monoclinic Pb2CeCrO6 (No. 14) | r2SCAN+U | electrons per atom (filled shells, Ce 4f): 0.9 | band centre from the valence band top (filled shells, Ce 4f): -2.22 eV | electrons per atom (filled shells, Cr 3d): 3.9 | band centre from the valence band top (filled shells, Cr 3d): -3.24 eV | electrons per atom (filled shells, O 2p): 4.8 | band centre from the valence band top (filled shells, O 2p): -2.82 eV
orthorhombic RbBaGaTe3 (No. 63) | r2SCAN+rVV10 | electrons per atom (filled shells, Rb 4p): 6.0 | band centre from the valence band top (filled shells, Rb 4p): -11.01 eV | electrons per atom (filled shells, Ba 5p): 6.0 | band centre from the valence band top (filled shells, Ba 5p): -12.93 eV | electrons per atom (filled shells, Ga 4s): 1.2 | band centre from the valence band top (filled shells, Ga 4s): -6.49 eV
tetragonal La8Ir5Cu (No. 82) | r2SCAN | electrons per atom (filled shells, Cu 3d): 9.7 | band centre from the Fermi level (filled shells, Cu 3d): -3.35 eV
tetragonal thorium diantimonide (No. 129) | r2SCAN+rVV10 | electrons per atom (filled shells, Th 6d): 2.7 | electrons per atom (filled shells, Th 5f): 0.5 | band centre from the Fermi level (filled shells, Th 5f): -1.27 eV | electrons per atom (filled shells, Sb 5s): 1.6 | band centre from the Fermi level (filled shells, Sb 5s): -8.96 eV | electrons per atom (filled shells, Sb 5p): 3.4
tetragonal CaAu2GaAl (No. 129) | r2SCAN | electrons per atom (filled shells, Au 5d): 9.6 | band centre from the Fermi level (filled shells, Au 5d): -5.38 eV | electrons per atom (filled shells, Ga 4s): 1.4 | band centre from the Fermi level (filled shells, Ga 4s): -6.39 eV | electrons per atom (filled shells, Ga 4p): 2.5 | band centre from the Fermi level (filled shells, Ga 4p): -3.26 eV
orthorhombic Ca2AlF7 (No. 62) | r2SCAN | electrons per atom (filled shells, Al 3p): 0.5 | band centre from the valence band top (filled shells, Al 3p): -2.94 eV | electrons per atom (filled shells, F 2p): 5.8 | band centre from the valence band top (filled shells, F 2p): -1.50 eV
orthorhombic SrPtCuAl5 (No. 44) | r2SCAN | electrons per atom (filled shells, Pt 5d): 9.1 | band centre from the Fermi level (filled shells, Pt 5d): -4.56 eV | electrons per atom (filled shells, Cu 3d): 9.7 | band centre from the Fermi level (filled shells, Cu 3d): -4.08 eV | electrons per atom (filled shells, Al 3p): 2.3 | band centre from the Fermi level (filled shells, Al 3p): -3.55 eV
hexagonal ScNi2Sb (No. 194) | r2SCAN | electrons per atom (filled shells, Sb 5p): 3.8 | band centre from the Fermi level (filled shells, Sb 5p): -4.38 eV